Computed values

PBEsol+DMFT predicts that Fe2RuZn3 (P4/mmm) (on the lattice of Fe2RuAl3) has a Sommerfeld coefficient γ of 123.12 mJ/(mol K²).

PBEsol+DMFT at 600 K with a fixed double counting predicts that orthorhombic V6SbP (Pmna, orthorhombic) has a magnetic-ion contribution to the states at the poorer edge of the DMFT gap (0 if there is no gap or a wide band sets it) of 0.00 % and an electronic heat capacity coefficient by DMFT of 12.0 mJ/(mol K²).

PET-MAD, harmonic, on a structure that the potential relaxed and DFT didn't gives Ba2Al2Te5 (Pbca) an ω_upper/ω_lower of the lowest phonon gap (MLIP, 1 if none) of 1.65, a zero-point vibrational energy (ZPVE) from a machine-learning interatomic potential of 24.0 meV/atom and a harmonic lattice entropy at 298 K from ML force field phonons of 391.5 J/(mol K).

PBEsol+DMFT predicts that tetragonal IrNi2Cu (P4/mmm, tetragonal) has a Sommerfeld coefficient γ of 14.860 mJ/(mol K²).

r2SCAN gives tetragonal TiMnCo2Ir2In2 (P-4m2, tetragonal) a hull distance of 76 meV/atom, a cohesive energy (E_coh) of 4.90 eV atom⁻¹, a density of states at the Fermi energy of 0.33 per eV per atom, a bare Sommerfeld coefficient of 6.16 mJ/(mol K²), a ρ of 11.66 g/cm^3 and an E_form (SOC) of -0.343 eV atom⁻¹.

r2SCAN+rVV10 predicts that orthorhombic Tl2PdSe2 (Pbam, orthorhombic) has a hull distance of 0.0 meV/atom, a cohesive energy (E_coh) of 3.34 eV atom⁻¹, a density of states at the Fermi energy of 0.08 per eV per atom, a bare Sommerfeld coefficient of 0.95 mJ/(mol K²), a ρ of 8.82 g/cm^3 and an E_form (SOC) of -0.386 eV atom⁻¹.

r2SCAN gives tetragonal TiPd7 (I4/mmm, tetragonal) a hull distance of 9 meV/atom, a cohesive energy (E_coh) of 4.55 eV atom⁻¹, a density of states at the Fermi energy of 0.81 per eV per atom, a bare Sommerfeld coefficient of 15.20 mJ/(mol K²) and a ρ of 11.08 g/cm^3.

r2SCAN+rVV10 gives monoclinic CrPSeS3 (C2/m, monoclinic) a heat capacity at 50 K and constant volume of 25.8 J/(mol K), a heat capacity at 100 K and constant volume of 66.6 J/(mol K), a heat capacity at 200 K and constant volume of 111.0 J/(mol K), a heat capacity at 298 K and constant volume of 128.4 J/(mol K), a heat capacity at 600 K and constant volume of 143.4 J/(mol K) and a heat capacity at 1000 K and constant volume of 147.6 J/(mol K).